Simulation summary

At the r2SCAN+rVV10 level, AlAsSe4 (space group C2/c) shows a K/G of 2.13, a longitudinal wave speed cL of 2.38 km s⁻¹, a transverse speed of sound of 1.28 km s⁻¹, a Debye sound velocity vD of 1.43 km s⁻¹, a θD of 138 K and a κph,min of 0.29 W/m·K. According to r2SCAN+rVV10, Sb2Se3 (space group P21/c) has a K/G of 1.41, a longitudinal wave speed cL of 2.62 km s⁻¹, a transverse speed of sound of 1.58 km s⁻¹, a Debye sound velocity vD of 1.75 km s⁻¹, a θD of 170 K and a κph,min of 0.34 W/m·K. When Sb2Se3 (phase not stated) is measured, the Debye temperature is 240 K (80 K). At the r2SCAN+U level, PbNiCo3O8 (space group C2/m) shows a K/G of 1.81, a longitudinal wave speed cL of 5.89 km s⁻¹, a transverse speed of sound of 3.33 km s⁻¹, a Debye sound velocity vD of 3.70 km s⁻¹, a θD of 488 K and a κph,min of 1.4 W/m·K. According to r²SCAN, Mg2Pd9Pt (space group P4/mmm) (remark: metallic, and in good metals electrons carry most of the heat) has a K/G of 3.07, a longitudinal wave speed cL of 4.60 km s⁻¹, a transverse speed of sound of 2.19 km s⁻¹, a Debye sound velocity vD of 2.46 km s⁻¹, a θD of 297 K and a κph,min of 0.82 W/m·K.